compound	symmetry	case	theory	remark	result	experiment
CsVMoF6	Imma, No. 74	-	r2SCAN+U shifted to the HSE06 gap	-	calculated absorption onset energy minus bandgap 0.78 eV; threshold energy for direct absorption of 10 per micrometer 3.88 eV; direct contribution to the absorption coefficient at 589 nm 0.00 per μm; ideal solar conversion efficiency of a 0.5 micron thick PV cell without phonon-assisted absorption 4.7 %	-
BiMgPuO6	P-31c, No. 163	-	r2SCAN	-	E above hull 39 meV atom⁻¹; crystal binding energy relative to isolated atoms 4.89 eV/atom; density 7.72 g/cm³; ΔEf with SOC -2.203 eV/atom	-
ZrMn11B	P1, No. 1	-	r2SCAN	-	E_f 0.0 eV/atom	-
molybdic oxide	P2_1, No. 4	wavelength: 355, thickness: 2000, diameter: 50, bias: 3, gap: HSE06, bands: semilocal	a photodiode's simulation (drift-diffusion, with HSE06's gap and AMSET on r2SCAN's bands)	-	QE (λ = 355 nm) 100 %	-
Al4NP3	Amm2, No. 38	Ga(Al) center (next to 4 P), site fraction 1/24	HSE12	-	calculated largest Eg near the Fermi energy 0.629 eV; calculated HOMO-LUMO energy gap ΔEHL 0.629 eV	-
RbPb2Br5	I4/mcm, No. 140	-	r2SCAN+rVV10	-	basal-plane hole effective mass 1.9 m0; m*h,∥c 3.2 m0	-
BaGeTeO6	P-6c2	-	r2SCAN shifted to the HSE06 gap	-	refractive index n (λ → ∞) 1.79; optical dielectric constant 3.21; index of refraction at 589 nm 1.81; optical anisotropy Δn in the long-wavelength limit 0.022; Δn at 589 nm 0.024; Abbe number Vd 49	-
6R-tantalum(IV) selenide	-	-	mBEEF	-	DOS within ~0.4 eV of EF 0.561 states/eV per atom	-
WO(P2O7)	C2/m	S on O's site, site 4i at 0.01 0 0.76, in the growth that favours it most	r2SCAN+rVV10 with HSE06 band edges	further charges may be stable	defect formation enthalpy with the Fermi energy at midgap 0.55 eV	-
CaSc2Ga6	P6/mmm	-	r2SCAN	-	unscreened plasma energy of the conduction electrons 4.79 eV; minimum Drude plasma frequency over polarization directions 4.21 eV; first (lowest) plasmon energy 14.52 eV; solar-weighted absorptance of an optically thick sample 42 %; luminous transmittance of a 10 nm thick film 18 %; hyperbolic bandwidth 0.00 eV	-
(100) Mo2RuTe4 surface	P-1, No. 2	film 13.8 angstroms in thickness	r2SCAN	-	VBM depth below vacuum 4.7 eV	-
ScCr2Te4	C2/m, No. 12	-	MACE-MPA-0 (machine-learned potential)	-	E_f -0.6 eV/atom	-
caesium lead bromide	Cmcm, No. 63	+2% uniaxial deformation along [100], cell otherwise fixed	revPBE0	-	calculated band-gap energy 4.4 eV	-
CaY2InN	P4/mmm	-	PBEsol	-	lowest zone-center optical phonon frequency (negative if imaginary) 97.13 cm⁻¹	-
gallium sesquitelluride	Cc, No. 9	-	r2SCAN	-	lattice thermal conductivity along the a axis at room temperature from the Boltzmann transport equation with r2SCAN 3.51 W/m-K; r2SCAN lattice thermal conductivity κL in the b direction at room temperature from the phonon Boltzmann equation 2.68 W/m-K; lattice thermal conductivity along the c axis at room temperature (BTE, r2SCAN) 3.74 W/m-K; phonon MFP at 50% of cumulative κL at room temperature from the Boltzmann transport equation with r2SCAN 78.1 nm; direction-averaged phonon thermal conductivity of the isotopically pure crystal at room temperature from the Boltzmann transport equation with r2SCAN 3.31 W/m-K; τ_4ph⁻¹/τ_tot⁻¹ for heat-carrying modes (r2SCAN-BTE, T = 300 K) 11.5 %	Ga2Te3 (sphalerite, F-43m): thermal conductivity = 0.469 W/(m K) (300 K, lattice part), thermal conductivity = 1.4 W/(m K) (approximate)
Li8CeO6	R-3, No. 148	-	r2SCAN	-	frequency of the highest phonon mode 735 cm⁻¹; ωLO,max at Γ 725 cm⁻¹; mean phonon frequency 381 cm⁻¹; Debye temperature from the first moment of the phonon density of states 731 K; width of the largest phonon bandgap 55 cm⁻¹; ZPE 70.9 meV atom⁻¹	-
La2NiScO6	P21/c	(111) surface, ending in 4 O over O, from the bulk band edges	r2SCAN+U	-	VBM depth below vacuum 6.0 eV	-
Ba2Ti11O24	P1	-	r2SCAN	-	average partial charge on barium by Bader partitioning 1.70 e; average partial charge on titanium by Bader partitioning 2.33 e; average partial charge on oxygen by Bader partitioning -1.21 e	-
SrCa2(TeO3)3	P2_1, No. 4	-	r2SCAN	-	stiffness coefficient c44 20.3 GPa; stiffness coefficient c55 15.9 GPa; stiffness coefficient c66 14.9 GPa; stiffness coefficient c15 -2.3 GPa; stiffness coefficient c25 4.5 GPa; stiffness coefficient c35 -5.3 GPa	-
ErTiGe	P4/nmm, No. 129	-	r2SCAN	metallic, and in good metals electrons carry most of the heat	bulk/shear modulus ratio 1.55; longitudinal wave velocity 4.80 km s⁻¹; shear-wave speed cs 2.82 km s⁻¹; mean sound speed 3.13 km s⁻¹; Debye temperature θD 340 K; glass limit of κ_lat 0.78 W/m-K	-
SrNbO3	Cmcm, No. 63	-	r2SCAN	metallic, and in good metals electrons carry most of the heat	bulk/shear modulus ratio 2.04; longitudinal wave velocity 6.98 km s⁻¹; shear-wave speed cs 3.80 km s⁻¹; mean sound speed 4.24 km s⁻¹; Debye temperature θD 529 K; glass limit of κ_lat 1.4 W/m-K	-
Mg3Ir3Zn2B	P-62m, No. 189	-	r2SCAN	-	volume 14 A^3/atom	-
NbRhSi	Pnma, No. 62	-	HSE06 + SOC	-	thermoelectric power of the undoped crystal parallel to the c axis at room temperature 10 uV/K; thermoelectric power of the undoped crystal parallel to the c axis at 600 K 10 uV/K; thermoelectric power of the undoped crystal parallel to the c axis at 900 K 9 uV/K	-
Pb(SeO3)2	P2_1/c, No. 14	-	r2SCAN	-	average partial charge on lead by Bader partitioning 2.25 e; average partial charge on selenium by Bader partitioning 2.13 e; average partial charge on oxygen by Bader partitioning -1.08 e	-